r2SCAN+rVV10 run on AlIrS3 (space group #33) finished: total magnetic moment = 0.00 μB per formula unit
r2SCAN meta-GGA run on Mn7Cl12 (space group #148) finished: total magnetic moment = 0.00 μB per formula unit
PBE+U run on CdMnV2O6 (space group Pc) finished: total magnetic moment = 0.00 μB per formula unit
GGA-PBE run on MgNiMn2F8 (space group #71) finished: total magnetic moment = 8.00 μB per formula unit
r2SCAN+U run on Cs3LiPu2Cl9 (space group #164) finished: total magnetic moment = 11.00 μB per formula unit
r2SCANh run on Lu2Ge2O7 (space group #12) finished: total magnetic moment = 0.00 μB per formula unit
r2SCAN meta-GGA run on USbS (space group #129) (remark: the magnetic order is undecided) finished: total magnetic moment = 2.83 μB per formula unit
r2SCAN meta-GGA run on Ca3AlAs3 (space group #62) finished: total magnetic moment = 0.00 μB per formula unit
r2SCAN+rVV10 run on NaAs4O6Br (space group #12) finished: total magnetic moment = 0.00 μB per formula unit
HSE06 hybrid DFT run on NaTl2AgMo9Se11 (space group #9) finished: total magnetic moment = 0.00 μB per formula unit
r2SCAN meta-GGA run on Ca2YbIn2H2 (space group #139) finished: total magnetic moment = 0.00 μB per formula unit
revPBE run on olivine LiFePO4 (remark: not the ground state) finished: total magnetic moment = 4.00 μB per formula unit
r2SCAN meta-GGA run on Fe64PdSi63 (space group #221) (remark: the magnetic order is undecided) finished: total magnetic moment = 0.00 μB per formula unit
GGA-PBE run on Nd4Ni5Ga3 (space group #6) (remark: 4f moments left out) finished: total magnetic moment = 0.00 μB per formula unit
HSE06+D3 run on InGeSe3 (space group #162) finished: total magnetic moment = 0.00 μB per formula unit
r2SCAN meta-GGA run on V4C3N (space group R-3m) finished: total magnetic moment = 0.00 μB per formula unit